First-principles data

Calculations on TaCoRhCu (space group No. 47) with DFT-r2SCAN yield a principal component of the electric field gradient at the tantalum site of 3.85 ×10²¹ V/m², a Ta quadrupolar asymmetry parameter η_Q of 0.08, a magnitude of C_Q(Ta) of 295 MHz, a highest Ta NQR frequency of 63.2 MHz, a principal component of the electric field gradient at the cobalt site of -3.18 ×10²¹ V/m² and a Co quadrupolar asymmetry parameter η_Q of 0.88.

With DFT-r2SCAN, we obtain for V4Ge2N (space group No. 55) a principal component of the electric field gradient at the germanium site of -11.0 ×10²¹ V/m², a Ge quadrupolar asymmetry parameter η_Q of 0.30, a magnitude of C_Q(Ge) of 52.0 MHz, a highest Ge NQR frequency of 8.61 MHz, a principal component of the electric field gradient at the nitrogen site of -0.67 ×10²¹ V/m² and a N quadrupolar asymmetry parameter η_Q of 0.16.

With DFT-r2SCAN, we obtain for La2GeO4(CO3) (space group No. 2) a principal component of the electric field gradient at the germanium site of 4.45 ×10²¹ V/m², a Ge quadrupolar asymmetry parameter η_Q of 0.88, a magnitude of C_Q(Ge) of 21.1 MHz, a highest Ge NQR frequency of 3.29 MHz, a principal component of the electric field gradient at the carbon site of 3.05 ×10²¹ V/m² and a C quadrupolar asymmetry parameter η_Q of 0.14.

With DFT-r2SCAN, we obtain for Zr2Ni3Si (space group No. 166) a principal component of the electric field gradient at the zirconium site of 1.08 ×10²¹ V/m², a Zr quadrupolar asymmetry parameter η_Q of 0.00, a magnitude of C_Q(Zr) of 4.60 MHz, a highest Zr NQR frequency of 1.38 MHz, a principal component of the electric field gradient at the nickel site of -1.36 ×10²¹ V/m² and a Ni quadrupolar asymmetry parameter η_Q of 0.58.

With DFT-r2SCAN, we obtain for Hf2TaRu5Si2 (space group No. 127) a principal component of the electric field gradient at the hafnium site of 9.86 ×10²¹ V/m², a Hf quadrupolar asymmetry parameter η_Q of 0.64, a magnitude of C_Q(Hf) of 803 MHz, a highest Hf NQR frequency of 165 MHz, a principal component of the electric field gradient at the tantalum site of -1.20 ×10²¹ V/m² and a Ta quadrupolar asymmetry parameter η_Q of 0.00.

With r2SCAN+rVV10, we obtain for La6Sn2AsTe3 (space group No. 12) a principal component of the electric field gradient at the tin site of 1.54 ×10²¹ V/m², a Sn quadrupolar asymmetry parameter η_Q of 0.09, a principal component of the electric field gradient at the arsenic site of -1.69 ×10²¹ V/m², an As quadrupolar asymmetry parameter η_Q of 0.73, a magnitude of C_Q(As) of 12.7 MHz and a highest As NQR frequency of 6.88 MHz.

With DFT-r2SCAN, we obtain for HfVAl2 (space group No. 123) a principal component of the electric field gradient at the hafnium site of 10.3 ×10²¹ V/m², a Hf quadrupolar asymmetry parameter η_Q of 0.00, a magnitude of C_Q(Hf) of 837 MHz, a highest Hf NQR frequency of 179 MHz, a principal component of the electric field gradient at the vanadium site of 2.40 ×10²¹ V/m² and a V quadrupolar asymmetry parameter η_Q of 0.00.

With DFT-r2SCAN, we obtain for Sr2Au4Zn3Bi (space group P-4m2) a principal component of the electric field gradient at the strontium site of -1.94 ×10²¹ V/m², a Sr quadrupolar asymmetry parameter η_Q of 0.55, a magnitude of C_Q(Sr) of 14.3 MHz, a highest Sr NQR frequency of 2.33 MHz, a principal component of the electric field gradient at the bismuth site of -24.3 ×10²¹ V/m² and a Bi quadrupolar asymmetry parameter η_Q of 0.00.

With DFT-r2SCAN, we obtain for sanbornite (BaSi2O5) a principal component of the electric field gradient at the barium site of 12.5 ×10²¹ V/m², a Ba quadrupolar asymmetry parameter η_Q of 0.85, a magnitude of C_Q(Ba) of 71.1 MHz, a highest Ba NQR frequency of 39.6 MHz, a principal component of the electric field gradient at the silicon site of -3.53 ×10²¹ V/m² and a Si quadrupolar asymmetry parameter η_Q of 0.72.

With DFT-r2SCAN, we obtain for Ba2ThTcO6 (space group No. 225) a principal component of the electric field gradient at the barium site of 0.038 ×10²¹ V/m², a Ba quadrupolar asymmetry parameter η_Q of 0.00, a magnitude of C_Q(Ba) of 0.217 MHz, a highest Ba NQR frequency of 0.109 MHz, a principal component of the electric field gradient at the thorium site of -0.061 ×10²¹ V/m² and a Th quadrupolar asymmetry parameter η_Q of 0.00.

Calculations on CBr3F (space group No. 62) with r2SCAN+rVV10 yield a principal component of the electric field gradient at the carbon site of 1.27 ×10²¹ V/m², a C quadrupolar asymmetry parameter η_Q of 0.11, a principal component of the electric field gradient at the fluorine site of 28.8 ×10²¹ V/m² and a F quadrupolar asymmetry parameter η_Q of 0.02.

With DFT-r2SCAN, we obtain for CuFe3Cr8S16 (space group No. 160) a principal component of the electric field gradient at the copper site of 0.05 ×10²¹ V/m², a Cu quadrupolar asymmetry parameter η_Q of 0.00, a magnitude of C_Q(Cu) of 0.278 MHz and a highest Cu NQR frequency of 0.139 MHz.